Simulation summary

When BaRh3Cd2 in P6/mmm, No. 191 is calculated with r²SCAN, the density is 9.06 g/cm³, the cohesive energy is 3.57 eV/atom and the states at Fermi level is 0.85 per eV per atom.
When Cs2NaSbS4 in I-42m, No. 121 is calculated with r2SCAN+rVV10, the lowest optical vibration at Γ is 41 cm⁻¹, the highest vibration at Γ, with the longitudinal shift is 385 cm⁻¹ and the mean frequency of the polar vibrations is 73 cm⁻¹.
When Ru3Pd in Pm-3m, No. 221 is calculated with GGA-PBEsol, the volume is 13.6 Å³ per atom.
We ran rigid-ion Morse (force field) on CaZn3O4 in P-43m, No. 215 (remark: without LO-TO splitting) and found that its highest zone-center phonon frequency is 646 cm⁻¹.
We ran r2SCAN, from the Fermi surface on SnBi2 in R3m, No. 160 and found that its mean plasma frequency is 1.07 eV.
When orthorhombic CaCl2 in Pnnm, No. 58 is calculated with GGA-PBE, the shear modulus (Hill average) is 12.11 GPa, the Young's modulus (Hill average) is 30.80 GPa, the Poisson's ratio (Hill average) is 0.271, the longitudinal speed of sound in a polycrystal is 4.266 km/s and the transverse speed of sound in a polycrystal is 2.390 km/s.
When YPdGe2 in Immm is calculated with r²SCAN, the spin polarisation of the current, negative for the minority spin is 0.0 %, the lowest plasma frequency of any direction is 2.54 eV, the highest plasma frequency of any direction is 4.31 eV, the resistivity times mean free path is 21.7 10⁻¹⁶ Ω m², the resistivity times mean free path, along the best axis is 16.1 10⁻¹⁶ Ω m² and the resistivity times mean free path, along the worst axis is 36.2 10⁻¹⁶ Ω m².
We ran a fit to the RPA's screening (on r2SCAN's bands) on LiCaAs in Pnma and found that its inverse range of the screening is 1.19 Å⁻¹.